{"formula": "C10H11ClCuN4O", "sg": "P-1", "xc": "r2SCAN+rVV10", "net magnetic moment [μB/formula unit]": 0.00}
{"formula": "Cr7O32SeSr8", "sg": "P1", "xc": "r²SCAN", "net magnetic moment [μB/formula unit]": 0.00}